Computed values

r²SCAN predicts that neutral Va_Sn in distrontium stannate (Sr₂SnO₄) (Cmce) (Sn-rich) has a unrelaxed formation energy of 12.09 eV and a change of net moment of 2 μB.
r2SCAN+rVV10 with dielectric-dependent hybrid r2SCAN band edges gives Fd-3m Ge(110) on I-42d CuInS2(110) (remark: not checked against measurements) a valence offset (film less substrate) of 1.00 eV and a conduction offset (film less substrate) of 0.46 eV.
r²SCAN gives Y₂AgO₂ (I4/mmm) a shear modulus of 36.6 GPa, a Young's modulus of 95.8 GPa, a Poisson ratio of 0.31, a density of 5.80 g/cm³, a hydrostatic bulk modulus of 82.1 GPa and a universal anisotropy index of 1.9.
r²SCAN gives TlBa₂Nb₃O₁₀ (P4/mmm) a hole mass (in the ab plane) of 1.4 m_e.
r2SCAN+rVV10 gives Ba₆Bi₂SbN (P2₁/c) an electrons per atom (filled shells, Ba 5p) of 6.0, a band centre from the valence band top (filled shells, Ba 5p) of -13.46 eV, an electrons per atom (filled shells, Bi 6s) of 1.8, a band centre from the valence band top (filled shells, Bi 6s) of -9.54 eV, an electrons per atom (filled shells, Bi 6p) of 4.8 and a band centre from the valence band top (filled shells, Bi 6p) of -1.04 eV.
Meep, on r2SCAN gives LaNi₄Pt (Cmmm) a wire-grid extinction ratio at 365 nm of 26.1 dB and a wire-grid transmittance at 365 nm of 66 %.
r²SCAN gives Cr₂Ru₅Ir (Amm2) (remark: metallic, and in good metals electrons carry most of the heat) a bulk over shear modulus of 1.62, a longitudinal sound speed of 6.17 km/s, a transverse sound speed of 3.59 km/s, a mean sound speed of 3.98 km/s, a Debye temperature of 498 K and a minimum lattice thermal conductivity of 1.3 W/(m K).
r²SCAN gives PrPtSi (I4₁md) a colour CIELAB (L*) of 75, a colour CIELAB (a*) of 2, a colour CIELAB (b*) of 17 and a colour CIELAB (C*) of 17.
r2SCAN+rVV10 predicts that CrAsS₃ (Pnma) has a nearest neighbours (As–S) of 2.31 Å and a nearest neighbours (Cr–S) of 2.35 Å.
r²SCAN predicts that Y₁₀IrAl₃ (P6₃/mmc) has a shear modulus of 22.4 GPa, a Young's modulus of 59.2 GPa, a Poisson ratio of 0.32, a density of 4.98 g/cm³, a hydrostatic bulk modulus of 55.0 GPa and a universal anisotropy index of 0.49.
r2SCAN+rVV10 gives tantalum trisulphide (TaS₃) (C2/m) (at 600 K) a cubic forces at classical thermal displacements percent of harmonic of 20, a four phonon percent of heat carrying phonons scattering of 8 and a tunnelling percent of conductivity of 6.
r²SCAN predicts that Ba₄Lu₂O₄(O₂)₃ (P2/c) has a volume of 16 Å³/atom.